Computed values

Se$_4$Ti$_3$ in P6$_3$/m by PET-OMat-S (machine-learned potential) → unit cell volume 305.5 Å³, number of formula units Z 2, volume per atom 21.82 Å³